Simulation summary

## wurtzite InAs (space group P63mc), (10-10) surface, ending in InAs over InAs
r2SCAN+rVV10 results
tensile surface stress averaged over directions: 0.5 N/m